First-principles data

Crystal  Symmetry  Functional  Volumetric mass density [g/cm3]  Atomization energy per atom [eV per atom]  DOS at the Fermi level [per eV per atom]
hexagonal TaBeB  P6_3/mmc  r²SCAN  11.26  6.69  0.08